crystal  space group  method  other spins edge below the valence band top [eV]  other spins edge above the conduction band bottom [eV]
NiReF6  R-3  r2SCAN+U  2.69  0.36